When a Cd3Ti electrode on a-ZrO2 is calculated with r²SCAN with HSE06 band edges (remark: a learned potential made the glass; doubtful), the hole barrier is 4.06 eV.
When Ta3Fe on amorphous ZrO2 is calculated with r²SCAN with HSE06 band edges (remark: a learned potential made the glass; doubtful), the hole barrier is 4.009 eV.
We ran r²SCAN with HSE06 band edges on a largely disordered CdLa electrode on a-ZrO2 (remark: a learned potential made the glass; doubtful) and found that its hole barrier is 4.396 eV.
When a crystalline Ti3NbN4 electrode on a-HfSiO4, interfacial oxygen 4.5 nm⁻² is calculated with r²SCAN with HSE06 band edges (remark: a learned potential made the glass; doubtful), the hole barrier is 3.327 eV.